Computed values

[r2SCAN meta-GGA] orthorhombic Cu6AlGe (Pmm2): formation enthalpy = -0.09 eV/atom
[HSE06 hybrid DFT] hexagonal NbRu5 (P-62m): formation enthalpy = -0.11 eV/atom
[r2SCAN meta-GGA] rhombohedral TaFe3 (R3m): formation enthalpy = -0.06 eV/atom
[r2SCAN meta-GGA] trigonal CaMg2P2 (P-3m1): formation enthalpy = -1.15 eV/atom
[r2SCAN meta-GGA] Y3Zn3Ge2 (Cmcm): formation enthalpy = -0.66 eV/atom
[r²SCAN+rVV10] monoclinic C15H14O6 (P21): formation enthalpy = -0.25 eV/atom
[r²SCAN+rVV10] rhombohedral Bi2AsS (R-3m): formation enthalpy = -0.08 eV/atom
[DFT-LDA] CaTiF6 (Fm-3m) (remark: doubtful: it includes the strain energy of another functional's geometry): formation enthalpy = -3.82 eV/atom